DFT results

orthorhombic Li2InAsS4 (Imma, orthorhombic) by DFT-r2SCAN → volume of the unit cell 585.0 Å³, number of atoms in the cell 32